First-principles data

r2SCAN run on Ta2AlC MAX phase (P63/mmc), (10-11) surface, ending in half a plane of C over Al finished: surface energy = 2.5 J/m²
r2SCAN run on Na2Ba3Ca5B6N12 (P-1), (101) surface (remark: may be polar) finished: surface energy = 0.9 J/m²